Simulation summary

With r2SCAN+rVV10, we obtain for SeTe3Zn4 (P-43m, cubic) (evaluated at temperature T = 300 K) a third- to second-order force ratio F3/F2 in percent at classical thermal displacements of 21, a % of heat-carrying phonon scattering from 4ph processes of 18 and a coherence contribution to lattice thermal conductivity in percent of 2.
With DFT (r2SCAN), we obtain for Ho3Rh9Si2Sn3 (P-62m, hexagonal) a Ho 5d projected DOS at the Fermi level (states/eV per Ho atom) of 0.13, a Rh 4d projected DOS at the Fermi level (states/eV per Rh atom) of 0.17, a Sn 5s projected DOS at the Fermi level (states/eV per Sn atom) of 0.042, a Sn 5p projected DOS at the Fermi level (states/eV per Sn atom) of 0.12 and a Si 3p projected DOS at the Fermi level (states/eV per Si atom) of 0.091.